DFT results

compound & space group & system & functional & remark & result \\
\hline
Fe₃Ga₄Mn₂ & P-3m1, No. 164 & at 12 GPa & DFT (PBEsol) & - & DOS near EF (about ±0.2 eV) 0.848 states/eV per atom; spin polarization near EF -18.51 %; max. atomic spin moment ms 1.829 μ_B \\
CNNbTa & P-6m2, No. 187 & - & hybrid DFT (HSE06) & - & DOS near EF (about ±0.2 eV) 0.399 states/eV per atom \\
GaV₂ & I4/mmm, No. 139 & on the lattice of V2Al & DFT-LDA & - & DOS near EF (about ±0.2 eV) 0.825 states/eV per atom; average Fermi velocity 2.940 10⁵ m/s \\
NiTa₄ & I4/m, No. 87 & on the lattice of Ta4Pd & DFT-LDA & - & DOS near EF (about ±0.2 eV) 1.135 states/eV per atom \\
ordered Ta₀.₅Nb₀.₅ & Cmmm, No. 65 & - & DFT (PBEsol) & - & DOS near EF (about ±0.2 eV) 1.407 states/eV per atom; average Fermi velocity 5.392 10⁵ m/s; Hill-averaged shear modulus GH 53.31 GPa; E_Hill 146.6 GPa; ν (Hill average) 0.375; aggregate compressional wave velocity VP 4.541 km s⁻¹ \\
Ag₂CaMg₅ & Immm, No. 71 & - & DFT (PBEsol) & - & DOS near EF (about ±0.2 eV) 0.492 states/eV per atom \\
Pd & - & -1.5% biaxial strain in the (111) plane & DFT (r2SCAN) & - & DOS near EF (about ±0.2 eV) 2.090 states/eV per atom; average Fermi velocity 3.008 10⁵ m/s; E_strain 5.230 meV atom⁻¹; average in-plane stress (tensile positive) -4.216 GPa \\
Al₂MoTi₃ & P4/mmm, No. 123 & - & hybrid DFT (HSE06) & - & DOS near EF (about ±0.2 eV) 0.387 states/eV per atom \\
ordered Ge₁.₅Si₁.₅C & Cm, No. 8 & - & DFT (r2SCAN) & - & DOS near EF (about ±0.2 eV) 0.070 states/eV per atom \\
Cu₄In₂La & I4/mmm, No. 139 & - & r2SCAN+SOC & - & DOS near EF (about ±0.2 eV) 0.343 states/eV per atom \\
AuGaLaZn₂ & Imm2, No. 44 & - & rSCAN & - & DOS near EF (about ±0.2 eV) 0.548 states/eV per atom \\
AgAl₄Ni₂ & R-3m, No. 166 & - & DFT (PBEsol) & - & DOS near EF (about ±0.2 eV) 0.439 states/eV per atom; Hill-averaged shear modulus GH 25.09 GPa; E_Hill 69.57 GPa; C11 114.5 GPa; C12 92.67 GPa; C13 83.56 GPa \\
Sc2NO & R-3m & - & MS2 & - & DOS near EF (about ±0.2 eV) 0.268 states/eV per atom; average Fermi velocity 6.850 10⁵ m/s \\
ScNbC2 & R-3m & - & DFT (r2SCAN) & - & DOS near EF (about ±0.2 eV) 0.138 states/eV per atom; direction-averaged Drude plasma frequency 3.411 eV; free-carrier plasma energy in the ab plane 3.474 eV; Drude plasma energy ħω_p along the c axis 3.282 eV; ρ0λ averaged over transport directions 27.64 10⁻¹⁶ Ω m²; product of resistivity and electron mean free path in the ab plane 26.69 10⁻¹⁶ Ω m² \\
Y2RuPtZn & Imm2 & - & hybrid DFT (HSE06) & - & DOS near EF (about ±0.2 eV) 0.418 states/eV per atom; Hill-averaged shear modulus GH 37.77 GPa; E_Hill 102.0 GPa; ν (Hill average) 0.351; aggregate compressional wave velocity VP 4.303 km s⁻¹; transverse elastic wave velocity in the polycrystal 2.063 km s⁻¹ \\
Al₈Mg & I4/mmm, No. 139 & - & HSE12s & doubtful & DOS near EF (about ±0.2 eV) 0.322 states/eV per atom \\
Pt3Ag2Cu & P-3m1 & +2% uniaxial strain along [11-20] & DFT (PBEsol) & - & DOS near EF (about ±0.2 eV) 0.428 states/eV per atom; E_strain 4.314 meV atom⁻¹; uniaxial tensile stress (negative in compression) 4.378 GPa \\
BiCaRh(010) slab & Pnma, No. 62 & 9.3 Å film & r2SCAN+SOC & - & DOS near EF (about ±0.2 eV) 0.699 states/eV per atom \\
AsLaRb & Imm2, No. 44 & on the lattice of KLaAs & DFT (PBEsol) & - & DOS near EF (about ±0.2 eV) 0.671 states/eV per atom \\
LaN₂W & P4/mmm, No. 123 & - & r2SCAN+SOC & - & DOS near EF (about ±0.2 eV) 0.323 states/eV per atom; average Fermi velocity 6.739 10⁵ m/s \\
half-Heusler CoNbSb & - & on the lattice of CoZnSb & HISS & doubtful: the cells may be in different spin or electronic states, so their differences needn't come from the stated change & DOS near EF (about ±0.2 eV) 0.467 states/eV per atom \\
CLiNiRh₂ & P4/mmm, No. 123 & on the lattice of MgRh2NiC & rev-vdW-DF2 & - & DOS near EF (about ±0.2 eV) 0.881 states/eV per atom; max. atomic spin moment ms 0.000 μ_B \\
Ag₂Ga₄HgLa₂Zn & C222, No. 21 & - & DFT (r2SCAN) & - & DOS near EF (about ±0.2 eV) 0.358 states/eV per atom \\
In₃IrLa & I4mm, No. 107 & - & vdW-DF-C09 & - & DOS near EF (about ±0.2 eV) 0.560 states/eV per atom \\